DFT results

At the r2SCAN+rVV10 with HSE06 band edges level, the Cl(O) defect in vanadium(V) oxide (space group Pnma) (4c site (0.29, 0.25, 0.88)) shows a FWHM at room temperature of the luminescence from hole capture by a centre of charge 0 of 0.39 eV.
According to PBEsol, LaN2(010) surface (space group C2/c) (4.1 Å thick) has a D(E) averaged from about 0.2 eV below to about 0.2 eV above EF of 0.868 states/eV per atom.